DFT results

A15 V₃Sb in Pm-3n; SevenNet-l3i5 (machine-learned potential); volume of the conventional unit cell (8 atoms) 120.2 Å³; volume per atom 15.02 Å³
Sr₂MnVO₆ in Fm-3m; PBE+U; volume of the conventional unit cell (40 atoms) 478.4 Å³; volume per atom 11.96 Å³
ScLaLuAlO₆ in R3; SevenNet-l3i5 (machine-learned potential); volume of the conventional unit cell (hexagonal axes, 30 atoms) 362.9 Å³
Pb₂V₂O₅(SeO₃)₂ in P-1; B3LYP; volume of the conventional unit cell (34 atoms) 515.8 Å³; volume per atom 15.17 Å³
NbRhCo4 in F-43m; DFT-PBEsol; volume of the conventional unit cell 286.9 Å³; number of formula units Z 4
Au₃Cu₃Sn₂ in Amm2; PET-OMat-S (machine-learned potential); volume of the conventional unit cell (Z = 2) 280.2 Å³
Th₄C₂O in C2/m; DFT-r2SCAN; volume of the conventional unit cell 289.5 Å³; number of atoms in the cell 14
Lu2CTe in R-3m; DFT-r2SCAN; volume of the conventional unit cell (hexagonal axes) 248.6 Å³; number of atoms in the cell 12
rubidium iron molybdate in P-3m1; LAK; volume of the conventional unit cell 208.9 Å³; number of formula units Z 1; volume per atom 17.41 Å³
Pd₂Al in Pnma; SCAN; volume of the conventional unit cell (12 atoms) 169.4 Å³
LiAuZn₂ in Fm-3m; BEEF-vdW; volume of the conventional unit cell 249.4 Å³; number of atoms in the cell 16
chalcopyrite BeGeN₂; MS0; volume of the conventional unit cell (Z = 4) 145.6 Å³; volume per atom 9.103 Å³
zinc-blende cadmium sulfide in F-43m; DFT-PBEsol; volume of the conventional unit cell 198.5 Å³; number of formula units Z 4
WMo₅ in Cmmm; DFT-r2SCAN; volume of the conventional unit cell (Z = 2) 188.3 Å³; volume per atom 15.69 Å³
MgPbSnSe₃ in P3m1; DFT-r2SCAN; volume of the conventional unit cell (Z = 1) 155.0 Å³
orthorhombic calcium zirconate; r2SCAN+U; volume of the conventional unit cell (Z = 4) 258.0 Å³; volume per atom 12.90 Å³